Within r²SCAN+rVV10, monoclinic BeGeW2Te6 (space group Cm, #8) is found to have a volume of the unit cell (Z = 2) of 516.8 Å³ and a volume per atom of 25.84 Å³.